DFT results

crystal & space group & theory & volume [Å³ per atom] \\
\hline
MgZnSi2P4 & I-4 & DFT-r2SCAN & 19.9 \\